{"compound": "Al11Cu5Li16", "space_group": "I-43m", "method": "r²SCAN", "E_form [eV/atom]": -0.20}
{"compound": "GeAs3", "space_group": "R-3m", "method": "r²SCAN", "E_form [eV/atom]": 0.04}
{"compound": "fluorite-type In2Au", "expt.": "formation enthalpy = -18 kcal/mol (298.15 K)", "method": "rev-vdW-DF2", "E_form [eV/atom]": -0.22}
{"compound": "AlGaCuAgS4", "space_group": "I-4", "method": "r2SCAN+rVV10", "E_form [eV/atom]": -0.79}
{"compound": "HfNbCu", "space_group": "P4/nmm", "method": "GGA-PBEsol", "E_form [eV/atom]": -0.10}
{"compound": "Sn2RuY", "space_group": "Cmcm", "method": "r²SCAN", "E_form [eV/atom]": -0.56}
{"compound": "Tl5Y3", "space_group": "Cmcm", "method": "r²SCAN", "E_form [eV/atom]": -0.42}
{"compound": "Sc6IrO12", "space_group": "R-3", "method": "r²SCAN", "E_form [eV/atom]": -3.19}
{"compound": "MnVP", "space_group": "Pnma", "method": "r²SCAN", "E_form [eV/atom]": -0.75}
{"compound": "ZnCu2GeSe3Te", "space_group": "Amm2", "method": "BEEF-vdW", "remark": "doubtful: it includes the strain energy of another functional's geometry", "E_form [eV/atom]": -0.28}
{"compound": "In6Ir4Ba", "space_group": "I-42m", "method": "r²SCAN", "E_form [eV/atom]": -0.31}
{"compound": "TiRuIr6", "space_group": "P4/mmm", "method": "r²SCAN", "E_form [eV/atom]": -0.38}
{"compound": "LiCoNi2", "space_group": "Fm-3m", "method": "r²SCAN", "E_form [eV/atom]": 0.11}
{"compound": "GdPdZn", "space_group": "P-62m", "method": "r²SCAN", "E_form [eV/atom]": -0.71}
{"compound": "AlRu2Ge", "space_group": "P4/mmm", "method": "r²SCAN", "E_form [eV/atom]": -0.52}
{"compound": "FeCo2MnN", "space_group": "P4/mmm", "method": "GGA-PBEsol", "E_form [eV/atom]": -0.09}